Simulation summary

compound  space group  system  method  remark  result
Ga3Al2As4Sb  R3m, rhombohedral  -  PBEsol  -  wavenumber of the lowest-lying optical phonon at the Brillouin zone centre (negative if imaginary) 37.38 cm^-1
stannite Cu2CdSnS4  I-42m  at 6 GPa  PET-MAD-S 1.6 (machine-learned potential)  -  wavenumber of the lowest-lying optical phonon at the Brillouin zone centre (negative if imaginary) 47.19 cm^-1
In3Ga2AsSb4  R3m, rhombohedral  uniaxial ε_[0001] = -2.25%, ε_⊥ = 0  SOGGA  -  wavenumber of the lowest-lying optical phonon at the Brillouin zone centre (negative if imaginary) 23.96 cm^-1
TaSi  Pnma, orthorhombic  under uniaxial strain of -1% in the [001] direction  r2SCAN  -  wavenumber of the lowest-lying optical phonon at the Brillouin zone centre (negative if imaginary) 103.9 cm^-1
Ba2MnTeO6  Fm-3m, cubic  +1.5% (001) biaxial strain, out-of-plane dimension fixed  r2SCAN  not the ground state  wavenumber of the lowest-lying optical phonon at the Brillouin zone centre (negative if imaginary) 102.5 cm^-1
YInSc2Al2N6  Cm, monoclinic  applied [001]–[010] shear of +3%  PBEsol  -  wavenumber of the lowest-lying optical phonon at the Brillouin zone centre (negative if imaginary) 130.7 cm^-1; orientationally averaged electronic relative permittivity ε_r,∞ 8.578; mean long-wavelength refractive index 2.929
3R-MoSe2  R3m, rhombohedral  under uniaxial strain of -3% in the [11-20] direction  HSE06+D3  -  wavenumber of the lowest-lying optical phonon at the Brillouin zone centre (negative if imaginary) 177.6 cm^-1
Ag2ZnSiO4  I-42m  -  r2SCAN+D3(BJ)-ATM  -  wavenumber of the lowest-lying optical phonon at the Brillouin zone centre (negative if imaginary) 25.21 cm^-1
Nb2Os  P-3m1  -  PBEsol  -  wavenumber of the lowest-lying optical phonon at the Brillouin zone centre (negative if imaginary) 138.2 cm^-1
CdAl2Te2Se2  C2  -  HSE06  -  wavenumber of the lowest-lying optical phonon at the Brillouin zone centre (negative if imaginary) 54.00 cm^-1
AuPbSeF  P4/nmm, tetragonal  -  vdW-DF3-opt1  -  wavenumber of the lowest-lying optical phonon at the Brillouin zone centre (negative if imaginary) -72.15 cm^-1
Pd6SbTe2  I4mm, tetragonal  -  PET-OMat-S (machine-learned potential)  -  wavenumber of the lowest-lying optical phonon at the Brillouin zone centre (negative if imaginary) 44.90 cm^-1